First-principles data

Si₂B₂O₇ (#1) / r²SCAN+rVV10 / static relative permittivity: 4
MgGeSn₂O₆ (#146) / DFT (PBE) / static relative permittivity: 25
Cs₂PdP₂ (#63) / r²SCAN+rVV10 / static relative permittivity: 11
ZnCd₃Se₄ (#8) / DFT (PBEsol) (remark: doubtful) / static relative permittivity: 11
NbP3O10 (P1) / r2SCAN meta-GGA / static relative permittivity: 5
B1 MgSe / DFT (PBEsol) / static relative permittivity: 17
K₃MgF₅ (#123) / r2SCAN meta-GGA / static relative permittivity: 6
ZrV₂O₇ (#148) / r2SCAN meta-GGA / static relative permittivity: 14 [measured: ZrV2O7 (Pa-3): static permittivity 15.8 (ceramic, 298 K, above 10 MHz, ionic relaxation and grain-boundary polarisation frozen out, some porosity)]
Rb₃AsO₄ (#62) / r²SCAN+rVV10 / static relative permittivity: 6
Sr2HfTiO6 (I4/m) / DFT (PBEsol) / static relative permittivity: 58 [measured: SrHf0.5Ti0.5O3 (alloy): static permittivity 62.8 (epitaxial film, grown at 750 °C)]
CdMgSSe (#156), (0001) biaxial strain, ε = +1.5% / DFT (PBE) / static relative permittivity: 9
Mg(IO₃)₂ (#4) / HSE06 hybrid DFT / static relative permittivity: 6